Simulation summary

HSE06 predicts that Ga$_{i}$ in In$_{3}$GaO$_{6}$ (space group #206) (remark: further charges may be stable) has a (+3/+2) CTL above the VBM of 2.54 eV, a (+3/+2) CTL below the CBM of 0.21 eV, a (+2/+1) CTL above the VBM of 2.65 eV, a (+2/+1) CTL below the CBM of 0.09 eV, a (+1/0) CTL above the VBM of 2.72 eV and a donor ionization energy (+1/0) of 0.02 eV.
r2SCAN with HSE06 band edges predicts that O$_{i}$ in K$_{3}$NaTh$_{2}$O$_{6}$ (space group #15) (remark: further charges may be stable) has a (0/-2) CTL above the VBM of 3.11 eV and a (0/-2) CTL below the CBM of 2.15 eV.
r2SCAN with HSE06 band edges gives O$_{N}$ in InGa$_{3}$N$_{4}$ (space group #156) (Wyckoff site 1b, x = 1/3, y = 2/3, z = 0.92) a (+1/0) CTL above the VBM of 1.84 eV and a donor ionization energy (+1/0) of 0.02 eV.
r2SCAN+rVV10 with HSE06 band edges predicts that Se$_{As}$ in Sr$_{2}$MgAs$_{2}$ (space group #36) (Wyckoff position 4a (0, 0.44, 0.8)) (remark: further charges may be stable) has a (+1/0) CTL above the VBM of 1.82 eV and a donor ionization energy (+1/0) of 0.03 eV.